Computed values

Crystal & Symmetry & Case & Theory & Remark & Result \\
\hline
HgAl4As4Se & R3m & - & r2SCAN & - & hole effective mass (harmonic mean over directions) 0.326 m_0 \\
ordered Rb0.5K0.5ZnF3 & Fm-3m & - & r2SCAN & doubtful & hole effective mass (harmonic mean over directions) 1.135 m_0 \\
ruthenium(VIII) oxide & C2/c & P = 2 GPa & rev-vdW-DF2 & doubtful & hole effective mass (harmonic mean over directions) 2.108 m_0 \\
YInS2 & R-3m & - & PBEsol & - & hole effective mass (harmonic mean over directions) 0.271 m_0; GH 27.47 GPa; VRH-averaged elastic modulus E 69.22 GPa; elastic stiffness constant C11 85.76 GPa; elastic stiffness constant C12 23.03 GPa \\
ordered W0.5Mo0.5O3 & P3m1 & P3m1 configuration, 67% heteroatomic pairs & v2-sregTM & - & hole effective mass (harmonic mean over directions) 1.973 m_0 \\
BaSrBiSbO6 & Cm & - & LDA & doubtful & hole effective mass (harmonic mean over directions) 1.253 m_0 \\
MgScNS & P4/mmm & - & LAK & - & hole effective mass (harmonic mean over directions) 0.389 m_0 \\
BaPb3Ga4O10 & P1 & - & PBEsol & doubtful & hole effective mass (harmonic mean over directions) 2.429 m_0 \\